Formula	Space group	Functional	Real part ε_1 of the complex permittivity for 633 nm light	ε_2 at 633 nm
Sc2Co2In	Cmmm, #65	r²SCAN	1.5	17
Y2CoGe	Amm2, #38	r²SCAN	2.2	17
ScAg2Zn10	Fmmm, #69	r²SCAN	-6.5	18
Ni6RhIr	P-6m2, #187	r²SCAN	-14	28
Sc2InGa	P4/mmm	r²SCAN	5.3	18
TiPd2Zn	Fm-3m, #225	r²SCAN	-0.29	19
CaZn2Ga2	I4/mmm, #139	r²SCAN	3.2	15
Sr3Sc2ZrAs6	C2/m, #12	r2SCAN+rVV10	3.7	9.5